Simulation summary

Li4Pt2PbSn (space group P-4m2); r2SCAN; E$_{hull}$: 0.0 meV/atom; cohesive energy: 3.58 eV atom⁻¹; density of states at the Fermi energy: 0.33 per eV per atom; bare Sommerfeld coefficient: 6.16 mJ/(mol K²); calculated density: 9.50 g/cm³; SOC-corrected formation energy: -0.586 eV atom⁻¹
Ba$_{3}$MgZn (space group Cmcm, no. 63); r2SCAN; E$_{hull}$: 52 meV/atom; cohesive energy: 1.92 eV atom⁻¹; density of states at the Fermi energy: 1.01 per eV per atom; bare Sommerfeld coefficient: 11.85 mJ/(mol K²); calculated density: 3.83 g/cm³
BaCa2LaAu4 (space group R-3m); r2SCAN; E$_{hull}$: 51 meV/atom; cohesive energy: 3.78 eV atom⁻¹; density of states at the Fermi energy: 0.56 per eV per atom; bare Sommerfeld coefficient: 10.56 mJ/(mol K²); calculated density: 8.73 g/cm³; SOC-corrected formation energy: -0.801 eV atom⁻¹
ZrRhSn (space group P-62m, no. 189); r2SCAN; E$_{hull}$: 13 meV/atom; cohesive energy: 5.62 eV atom⁻¹; density of states at the Fermi energy: 0.22 per eV per atom; bare Sommerfeld coefficient: 1.56 mJ/(mol K²); calculated density: 9.11 g/cm³; SOC-corrected formation energy: -0.824 eV atom⁻¹
Li3PuSb2 (space group P-3m1); r2SCAN; E$_{hull}$: 0.0 meV/atom; cohesive energy: 3.05 eV atom⁻¹; density of states at the Fermi energy: 0.08 per eV per atom; bare Sommerfeld coefficient: 1.08 mJ/(mol K²); calculated density: 6.33 g/cm³; SOC-corrected formation energy: -0.856 eV atom⁻¹
YZrAg$_{4}$ (space group P4/mmm, no. 123); r2SCAN; E$_{hull}$: 38 meV/atom; cohesive energy: 3.73 eV atom⁻¹; density of states at the Fermi energy: 0.30 per eV per atom; bare Sommerfeld coefficient: 4.20 mJ/(mol K²); calculated density: 8.47 g/cm³
Cs$_{2}$Cd$_{3}$ZnF$_{12}$ (space group R-3m, no. 166); r2SCAN; E$_{hull}$: 40 meV/atom; cohesive energy: 3.27 eV atom⁻¹; density of states at the Fermi energy: 0.24 per eV per atom; bare Sommerfeld coefficient: 10.1 mJ/(mol K²); calculated density: 4.55 g/cm³
Fe$_{4}$Co (space group C2/m, no. 12); r2SCAN; E$_{hull}$: 26 meV/atom; cohesive energy: 4.76 eV atom⁻¹; density of states at the Fermi energy: 0.44 per eV per atom; bare Sommerfeld coefficient: 5.15 mJ/(mol K²); calculated density: 8.14 g/cm³
Ta$_{5}$VMo$_{6}$ (space group Immm, no. 71); r2SCAN; E$_{hull}$: 30 meV/atom; cohesive energy: 6.69 eV atom⁻¹; density of states at the Fermi energy: 0.61 per eV per atom; bare Sommerfeld coefficient: 17.3 mJ/(mol K²); calculated density: 13.02 g/cm³; SOC-corrected formation energy: -0.172 eV atom⁻¹
Zr4CSe5 (space group C2/m); r2SCAN; E$_{hull}$: 60 meV/atom; cohesive energy: 5.74 eV atom⁻¹; density of states at the Fermi energy: 0.35 per eV per atom; bare Sommerfeld coefficient: 8.3 mJ/(mol K²); calculated density: 5.96 g/cm³
SrNi$_{2}$Al$_{5}$ (space group Immm, no. 71); r2SCAN; E$_{hull}$: 2 meV/atom; cohesive energy: 4.14 eV atom⁻¹; density of states at the Fermi energy: 0.31 per eV per atom; bare Sommerfeld coefficient: 5.92 mJ/(mol K²); calculated density: 4.06 g/cm³
La$_{8}$GeSb$_{3}$Te$_{4}$ (space group R-3m, no. 166); r²SCAN+rVV10; E$_{hull}$: 5 meV/atom; cohesive energy: 5.19 eV atom⁻¹; density of states at the Fermi energy: 0.42 per eV per atom; bare Sommerfeld coefficient: 15.7 mJ/(mol K²); calculated density: 6.30 g/cm³; SOC-corrected formation energy: -1.674 eV atom⁻¹
ScPt2Cu (space group Pmmm); r2SCAN; E$_{hull}$: 81 meV/atom; cohesive energy: 5.69 eV atom⁻¹; density of states at the Fermi energy: 0.27 per eV per atom; bare Sommerfeld coefficient: 2.60 mJ/(mol K²); calculated density: 13.54 g/cm³; SOC-corrected formation energy: -0.846 eV atom⁻¹
Y$_{3}$C$_{2}$Sb (space group P6$_{3}$/mmc, no. 194); r2SCAN; E$_{hull}$: 178 meV/atom; cohesive energy: 5.62 eV atom⁻¹; density of states at the Fermi energy: 0.54 per eV per atom; bare Sommerfeld coefficient: 7.56 mJ/(mol K²); calculated density: 5.60 g/cm³; SOC-corrected formation energy: -0.603 eV atom⁻¹
RhIrPt$_{2}$ (space group P4/nmm, no. 129); r2SCAN; E$_{hull}$: 11 meV/atom; cohesive energy: 6.00 eV atom⁻¹; density of states at the Fermi energy: 1.22 per eV per atom; bare Sommerfeld coefficient: 11.52 mJ/(mol K²); calculated density: 19.45 g/cm³; SOC-corrected formation energy: -0.014 eV atom⁻¹
Mg$_{4}$Zn$_{3}$ (space group R-3, no. 148); r2SCAN; E$_{hull}$: 54 meV/atom; cohesive energy: 1.66 eV atom⁻¹; density of states at the Fermi energy: 0.28 per eV per atom; bare Sommerfeld coefficient: 4.69 mJ/(mol K²); calculated density: 3.86 g/cm³
Hf$_{2}$Al$_{3}$Si$_{2}$ (space group C2/m, no. 12); r2SCAN; E$_{hull}$: 76 meV/atom; cohesive energy: 5.11 eV atom⁻¹; density of states at the Fermi energy: 0.40 per eV per atom; bare Sommerfeld coefficient: 6.65 mJ/(mol K²); calculated density: 7.18 g/cm³; SOC-corrected formation energy: -0.418 eV atom⁻¹
La$_{5}$RuSe$_{4}$ (space group I4/m, no. 87); r²SCAN+rVV10; E$_{hull}$: 19 meV/atom; cohesive energy: 5.71 eV atom⁻¹; density of states at the Fermi energy: 0.93 per eV per atom; bare Sommerfeld coefficient: 22.0 mJ/(mol K²); calculated density: 6.51 g/cm³
Cs$_{3}$Cd$_{4}$F$_{12}$ (space group Im-3m, no. 229); r2SCAN; E$_{hull}$: 27 meV/atom; cohesive energy: 3.41 eV atom⁻¹; density of states at the Fermi energy: 0.33 per eV per atom; bare Sommerfeld coefficient: 14.6 mJ/(mol K²); calculated density: 5.18 g/cm³
TiV$_{2}$Ru (space group F-43m, no. 216); r2SCAN; E$_{hull}$: 76 meV/atom; cohesive energy: 5.42 eV atom⁻¹; density of states at the Fermi energy: 0.73 per eV per atom; bare Sommerfeld coefficient: 6.92 mJ/(mol K²); calculated density: 7.36 g/cm³
Rb2Mn2US6 (space group C2/m); r²SCAN+rVV10; E$_{hull}$: 30 meV/atom; cohesive energy: 4.36 eV atom⁻¹; density of states at the Fermi energy: 0.15 per eV per atom; bare Sommerfeld coefficient: 4.0 mJ/(mol K²); calculated density: 4.20 g/cm³; SOC-corrected formation energy: -1.368 eV atom⁻¹
La2PdAl7 (space group P-4m2); r2SCAN; E$_{hull}$: 54 meV/atom; cohesive energy: 4.27 eV atom⁻¹; density of states at the Fermi energy: 0.32 per eV per atom; bare Sommerfeld coefficient: 7.5 mJ/(mol K²); calculated density: 4.61 g/cm³
Ca$_{2}$RhN$_{2}$ (space group C2/m, no. 12); r2SCAN; E$_{hull}$: 51 meV/atom; cohesive energy: 4.56 eV atom⁻¹; density of states at the Fermi energy: 0.17 per eV per atom; bare Sommerfeld coefficient: 2.05 mJ/(mol K²); calculated density: 4.45 g/cm³
Y$_{2}$Zn$_{3}$Sn (space group Fmmm, no. 69); r2SCAN; E$_{hull}$: 21 meV/atom; cohesive energy: 3.21 eV atom⁻¹; density of states at the Fermi energy: 0.55 per eV per atom; bare Sommerfeld coefficient: 7.74 mJ/(mol K²); calculated density: 6.40 g/cm³; SOC-corrected formation energy: -0.554 eV atom⁻¹
Ni$_{2}$PdCu$_{9}$ (space group P4/mmm, no. 123); r2SCAN; E$_{hull}$: 26 meV/atom; cohesive energy: 4.05 eV atom⁻¹; density of states at the Fermi energy: 0.44 per eV per atom; bare Sommerfeld coefficient: 12.4 mJ/(mol K²); calculated density: 9.53 g/cm³
CaPd$_{3}$Sn$_{2}$ (space group C2/m, no. 12); r2SCAN; E$_{hull}$: 36 meV/atom; cohesive energy: 4.15 eV atom⁻¹; density of states at the Fermi energy: 0.46 per eV per atom; bare Sommerfeld coefficient: 6.54 mJ/(mol K²); calculated density: 8.06 g/cm³; SOC-corrected formation energy: -0.662 eV atom⁻¹
Sr$_{2}$Ir$_{3}$Sb$_{4}$ (space group Fmmm, no. 69); r2SCAN; E$_{hull}$: 129 meV/atom; cohesive energy: 4.45 eV atom⁻¹; density of states at the Fermi energy: 0.55 per eV per atom; bare Sommerfeld coefficient: 11.70 mJ/(mol K²); calculated density: 9.51 g/cm³; SOC-corrected formation energy: -0.530 eV atom⁻¹
Nd$_{4}$RhBr$_{5}$ (space group C2/m, no. 12); r²SCAN+rVV10; E$_{hull}$: 23 meV/atom; density of states at the Fermi energy: 0.44 per eV per atom; bare Sommerfeld coefficient: 10.4 mJ/(mol K²); calculated density: 5.66 g/cm³
SrCa2Pd (space group Pnma); r2SCAN; E$_{hull}$: 26 meV/atom; cohesive energy: 2.90 eV atom⁻¹; density of states at the Fermi energy: 0.53 per eV per atom; bare Sommerfeld coefficient: 4.96 mJ/(mol K²); calculated density: 3.36 g/cm³
CuAuGa (space group Ama2, no. 40); r2SCAN; E$_{hull}$: 52 meV/atom; cohesive energy: 3.49 eV atom⁻¹; density of states at the Fermi energy: 0.27 per eV per atom; bare Sommerfeld coefficient: 1.92 mJ/(mol K²); calculated density: 12.36 g/cm³; SOC-corrected formation energy: -0.113 eV atom⁻¹
Sr2Ni3PdAs4 (space group P-4m2); r2SCAN; E$_{hull}$: 23 meV/atom; cohesive energy: 4.05 eV atom⁻¹; density of states at the Fermi energy: 0.59 per eV per atom; bare Sommerfeld coefficient: 13.9 mJ/(mol K²); calculated density: 7.06 g/cm³
Pd$_{7}$GaAs$_{2}$Te$_{2}$ (space group I4/mmm, no. 139); r2SCAN; E$_{hull}$: 43 meV/atom; cohesive energy: 3.90 eV atom⁻¹; density of states at the Fermi energy: 0.29 per eV per atom; bare Sommerfeld coefficient: 8.2 mJ/(mol K²); calculated density: 8.97 g/cm³; SOC-corrected formation energy: -0.407 eV atom⁻¹